Computed values

[MVS] ZnCoZr(10-10) surface [P-62m, #189], 17.6 Å thick layer: WF = 3.75 eV
[r2SCAN+rVV10] Rb2Tl3Br5 [C2/m]: formation enthalpy = -1.31 eV/atom
[r²SCAN] Cr4GeSiC2 [P-6m2]: average interband ε₂ between 800 and 2500 nm = 37
[PBEsol+DMFT] SnPd5P [P4/mmm, #123]: largest local d moment surviving at long times in the paramagnet = 0.018 Bohr magnetons, maximum equal-time d-shell moment = 0.738 Bohr magnetons, quasiparticle mass enhancement = 1.032
[r²SCAN] ScY3O6 [R-3, #148], Ga(Sc) (site 1 of 2), 1 in every 4 substituted: unit-cell edge length a = 9.444 Å, c lattice constant = 10.82 Å, average nearest-neighbor distance at the 6-coordinate dopant site = 2.018 Å, volumetric strain based on volume per atom = -1.266 %
[r2SCAN+rVV10] CsCl-type strontium telluride [Pm-3m, #221]: C11 = 111 GPa, C12 = 5.0 GPa, C44 = 5.4 GPa
[BEEF-vdW] cadmium metagermanate (CdGeO3) [R-3c, #167]: hole eff. mass (directional harmonic avg.) = 2.091 m_e
[r²SCAN] Pt5Pd [Cmmm]: DOS within ~0.2 eV of EF = 1.716 states/eV per atom
[r²SCAN] Zn2MoO7Se [P2_1, #4]: Zn phonon band center = 173 cm^-1, Mo phonon band center = 294 cm^-1, Se phonon band center = 253 cm^-1, O phonon band center = 436 cm^-1
[r²SCAN] TaCrLa2N5 [P2_1, #4]: V/N = 13.8 Å³ per atom
[vdW-DF-cx] Sn2CoMg6 [P-62m, #189]: DOS within ~0.4 eV of EF = 0.505 states/eV per atom
[r²SCAN] BaHfB2O6 [R-3, #148]: shortest B–O distance = 1.37 Å, shortest Hf–O distance = 2.07 Å, shortest Ba–O distance = 2.80 Å